DFT results

r2SCAN predicts that Pd5Te7 (space group C2/m) has a Pd–Te nearest-neighbor distance of 2.65 Å.
r2SCAN+rVV10 predicts that a-Hf₀.₅₁Sr₀.₃₄La₀.₁₅O₁.₅₈₅ (remark: a learned potential made the glass) has a Cahill-Pohl minimum thermal conductivity at room temperature of 0.72 W/(m·K), a high-temperature minimum thermal conductivity (Cahill model) of 0.78 W/(m·K), a v_L of 4.23 km s⁻¹ and a shear-wave velocity V_S of 2.18 km s⁻¹.
r2SCAN with HSE06 band edges predicts that the N_Se defect in CuAl₃As₂Se₂ (space group P4̄m2, #115) (at the allowed chemical potentials that minimize its formation energy) (remark: further charges may be stable) has an E_f(q = 0, E_F = E_VBM) of 2.79 eV and an E_f(q = -1, E_F = E_VBM) of 3.38 eV.
r2SCAN gives Ca2Pd2AgAu5 (space group P4/mbm) an unscreened plasma energy of the conduction electrons of 4.61 eV, a smallest eigenvalue of the unscreened plasma frequency tensor of 4.13 eV, a quasi-static Q_LSPR (−ε_1/ε_2) at 633 nm of 0.52, a solar absorptance at zero transmittance of 35 %, a visible transmittance T_vis at a film thickness of 10 nm of 39 % and a width of the energy range where the principal components of Re ε differ in sign of 0.00 eV.
r2SCAN+rVV10 with HSE06 band edges predicts that F4̄3m LiAlSi(100) on a C2/m Ga₂O₃(100) substrate has a VBO (film − the substrate) of 4.01 eV and a CBO (film − the substrate) of 0.303 eV.
In experiments on CoGe2 (phase not stated), the resistivity is 35 μΩ cm. r2SCAN predicts that CoGe₂ (space group Cmce, #64) has an intrinsic resistivity at 300 K of 18.0 μΩ cm.
PET-OMAD-S (machine-learned potential) predicts that Ni₂In₃ (space group P3̄m1, #164) ((112̄0) biaxial strain, ε = -1%) has a lowest optical phonon frequency at Γ (imaginary shown as negative) of 109.0 cm^-1.
r2SCAN predicts that La₂Cu₄Al₅ (space group Fmmm, #69) has a plasma energy of 3.13 eV, a v_F,rms of 4.47 ×10⁵ m/s, an interconnect figure of merit ρλ of 25.1 ×10⁻¹⁶ Ω m², a smallest principal plasma frequency of 2.63 eV, a max. plasma freq. of 3.47 eV and a resistivity scaling figure of merit ρλ for the best axis of 20.1 ×10⁻¹⁶ Ω m².
MVS gives SnGeS4 (space group I-4) (+4.5% biaxial strain in the (100) plane) a calculated electronic band gap of 3.08 eV.
r2SCAN predicts that FrRh(SO4)2 (space group P-1) has an electric field gradient V_zz at Fr of 14.7 ×10²¹ V/m², an EFG asymmetry parameter η at the Fr site of 0.61, an electric field gradient V_zz at Rh of -2.09 ×10²¹ V/m², an EFG asymmetry parameter η at the Rh site of 0.37, an electric field gradient V_zz at S of -2.39 ×10²¹ V/m² and an EFG asymmetry parameter η at the S site of 0.12.
r2SCAN gives Ag₂SnGeS₄ (space group Ama2, #40) an effective hole mass parallel to a of 0.68 mₑ, a c-axis hole mass m_h,c of 0.73 mₑ and a m_h* (∥ b) of 2.6 mₑ.
Measurements on Sc2Ge2O7 (C2/m) find a refractive index of 1.847. HSE06+BSE predicts that thortveitite-type Sc₂Ge₂O₇ has a lowest direct exciton binding energy of 0.879 eV, an optical gap (lowest bright exciton) of 5.465 eV and a RI at 589 nm (incl. excitons) of 1.992.
r2SCAN gives BaY₂AgAu₂In₃ (space group Amm2, #38) a mean net atomic charge of Ba from Bader analysis of 1.17 e, a mean net atomic charge of Y from Bader analysis of 1.72 e, a mean net atomic charge of Ag from Bader analysis of -0.81 e, a mean net atomic charge of Au from Bader analysis of -1.56 e and a mean net atomic charge of In from Bader analysis of -0.22 e.
r2SCAN with HSE06 band edges predicts that the Cu_Si defect in wurtz-stannite Cu₂HgSiS₄ (at the allowed chemical potentials that minimize its formation energy) has an E_f(q = -3, E_F = E_VBM) of 5.20 eV.
r2SCAN predicts that ScAg7Zn5 (space group Imm2) has a lightness (L*) of 86, an a* (CIELAB colour) of 1, a color parameter b* of 10 and a CIE 1976 a,b chroma of 10.
r2SCAN with HSE06 band edges gives the Hᵢ defect in Cu₂GaAlSe₂S₂ (space group C2, #5) (at the allowed chemical potentials that minimize its formation energy) an E_f(q = +1, E_F = E_VBM) of 0.94 eV, an E_f(q = 0, E_F = E_VBM) of 2.00 eV and an E_f(q = -1, E_F = E_VBM) of 3.15 eV.
As measured, CuO (monoclinic, C2/c) has a formation enthalpy of -157.3 kJ/mol. r2SCAN+U+rVV10 gives CuO (space group C2/c, #15) an E_form of -0.78 eV atom⁻¹.
r2SCAN predicts that Nb₂PtGa (space group P4/mmm, #123) has a D(E_F) with spin-orbit interaction of 0.69 per eV per atom.
HSE06 predicts that Cs2NbF4 (space group I4/mmm) has a lowest optical phonon frequency at Γ (imaginary shown as negative) of 25.36 cm^-1.
r2SCAN predicts that SrCu₂SiS₄ (space group P4̄2c, #112) (under 1.5 GPa pressure) has a V/N of 20.7 Å3/atom.
PBEsol gives ScBiO₄ (space group P2/c, #13) an E_form of -2.02 eV atom⁻¹.
r2SCAN+rVV10 predicts that La₆RuBi₂ (space group P6̄2m, #189) has a V/N of 31.8 Å3/atom.
r2SCAN+rVV10 with HSE06 band edges predicts that Cmc21 Bi2SiO5(100) on F-43m GaAs(110) has a VBO (film − the substrate) of -2.40 eV.
HSE06 gives the Ag₂H₂F₅(010) surface (space group Immm, #71) (4.8-Å-thick slab) a near-Fermi-level density of states (DOS, window half-width ≈ 0.2 eV) of 0.307 states/eV per atom.
PET-OMat-S (machine-learned potential) predicts that MnTiF6 (space group P-1) has a V/N of 15.8 Å3/atom.
r2SCAN predicts that PtSi on AlGaSb2(110) has an interface energy of 0.20 J m⁻².
HSE06 with spin–orbit coupling gives holes in the valence band of Ca₂GeB₂O₇ (space group P4̄2₁m, #113) (remark: The holes are so heavy that they may hop rather than move in bands, which the calculation assumes) a peak thermoelectric power factor per relaxation time at room temperature of 16 ×10¹⁰ W/(m K² s), a peak thermoelectric power factor per relaxation time at 600 K of 18 ×10¹⁰ W/(m K² s) and a peak thermoelectric power factor per relaxation time at 900 K of 19 ×10¹⁰ W/(m K² s).
r2SCAN+rVV10 with HSE06 band edges predicts that the Nd_Ba defect in BaB₂Se₄ (space group Cc, #9) (at the allowed chemical potentials that minimize its formation energy) has an E_f(q = +1, E_F = E_VBM) of 0.21 eV, an E_f(q = 0, E_F = E_VBM) of 2.30 eV and an E_f(q = -1, E_F = E_VBM) of 4.74 eV.
r2SCAN gives the Nb₆IrGa(110) surface (space group Pm3̄, #200) a work function Φ of 4.01 eV.
r2SCAN predicts that Cs₂K₄Zn₂O₅ (space group C2/m, #12) has a hole effective mass along [101̄] of 14 mₑ.
r2SCAN+rVV10 gives Ba₂GaSnP (space group P2₁/m, #11) (T = 300 K) a 50% quantile of the κ_L-weighted phonon frequency distribution for a 100 nm grain size of 48 cm^-1 and a 90% quantile of the κ_L-weighted phonon frequency distribution for a 100 nm grain size of 86 cm^-1.
Experimentally, BaGeS3 (orthorhombic) has a density of 3.8 g/cm³. r2SCAN+rVV10 gives BaGeS₃ (space group P2₁/c, #14) an E_above_hull of 0.0 meV per atom, a cohesive energy (E_coh) of 4.45 eV atom⁻¹ and a mass density of 3.84 g/cc.